At the r²SCAN level, UPd5Al2 (I4/mmm) shows an ε at σ_max in tension of 24 % and an ideal tensile strength along the c axis of 18.86 GPa.